Calculated properties

Calculations on an interstitial H atom (Hᵢ) in Ga₃O₇P in R3m (in the growth that favours it most) with r²SCAN with HSE06 band edges yield a formation energy with Fermi level in mid gap of 0.50 eV. Calculations on a Hg-on-S antisite defect (Hg(S)) in Rb₂Hg₃S₄ (rubidium mercury sulfide) in Ibam (in the growth that favours it most) with r²SCAN+rVV10 with HSE06 band edges (remark: further charges may be stable) yield a formation energy with Fermi level in mid gap of 1.11 eV. With r²SCAN+rVV10 with HSE06 band edges, we obtain for substitutional F on the S site (F(S)) in LaSbS₂Br₂ in P2₁/c (site 4e at 0.16 0.07 0.81, in the growth that favours it most) a formation energy with Fermi level in mid gap of 1.18 eV. With r²SCAN with HSE06 band edges, we obtain for O on Se's site in BiRuSe in P21/c (in the growth that favours it most) (remark: further charges may be stable) a formation energy with Fermi level in mid gap of 2.20 eV.